Computed values

formula; symmetry; functional; remark; result
BaTe₃; P-42₁m; r2SCAN+rVV10; -; cell volume V (8 atoms) 280.2 Å³
LuCoH₆; R-3m; BLYP; -; unit-cell volume (hexagonal axes, Z = 3) 177.6 Å³
CdP₄; P2₁/c; RPBE; -; "conventional cell volume (10 atoms) 219.0 Å³; volume per atom 21.90 Å³"
LiBiO₃; R-3c; GGA-PBE; -; "volume of the conventional unit cell (hexagonal axes) 372.9 Å³; number of formula units Z 6"
zinc-blende GaSb; F-43m; revPBE+D3; -; "volume of the unit cell 227.2 Å³; number of formula units Z 4"
BaRaPdO₃; C2/c; GAM; -; "conventional cell volume 464.6 Å³; number of atoms in the cell 24"
BaRhSb₂; Cmcm; r2SCAN+rVV10; -; "unit-cell volume 431.8 Å³; number of atoms in the cell 16; volume per atom 26.99 Å³"
zinc-blende LiBr; -; GGA-PBEsol; -; volume of the unit cell (8 atoms) 195.8 Å³
HgAs₂S₄; C2/m; GGA-PBEsol; -; "unit cell volume 610.8 Å³; number of formula units Z 4"
Rb₂Na₂Cu₂SbP; Pm; PET-MAD-S 1.6+D3(BJ) (machine-learned potential); doubtful; "volume of the conventional unit cell 203.6 Å³; number of formula units Z 1"
Ca₄PdAu₃; Pmm2; r2SCAN meta-GGA; -; cell volume V (Z = 1) 198.2 Å³
Al2B3N4Sb; Cm; GGA-PBEsol; -; volume of the unit cell (Z = 2) 203.2 Å³
SrLaMo₂O₆; Imm2; r2SCAN meta-GGA; -; "conventional cell volume 258.0 Å³; number of formula units Z 2"
SiSn; P3m1; GGA-PBE; -; "volume of the unit cell 225.2 Å³; number of formula units Z 4"
Mn3Al2Ge; Cmmm; GGA-PBEsol; -; cell volume (Z = 2) 151.6 Å³
TiNbMn₃Fe; Cmc2₁; DFT-LDA; -; "conventional cell volume 288.6 Å³; number of formula units Z 4; volume per atom 12.03 Å³"
InGaP₂O₈; C2; r2SCAN+rVV10; -; "cell volume (24 atoms) 329.6 Å³; volume per atom 13.73 Å³"
ZnIn₂SnO₆; R3; PBEsol+D3; -; "unit cell volume (hexagonal axes) 363.2 Å³; number of atoms in the cell 30"
SiSe₃; P2₁/m; DFT-LDA; -; conventional cell volume (8 atoms) 181.2 Å³
Pt₂CuGa; P4/mmm; r2SCAN meta-GGA; -; "conventional cell volume 55.84 Å³; number of formula units Z 1"
TiCu₂Al₄; R-3m; GGA-PBEsol; -; volume of the conventional unit cell (hexagonal axes, Z = 3) 311.2 Å³
AgAlGeSe₄; I-4; HSEsol; -; unit cell volume (14 atoms) 342.6 Å³
CaMnO₃; Pnma; r2SCAN+U; -; "unit cell volume 206.0 Å³; number of formula units Z 4"
K₄BaU₃O₁₂; Im-3m; r2SCAN+rVV10; -; "volume of the unit cell (Z = 2) 680.0 Å³; volume per atom 17.00 Å³"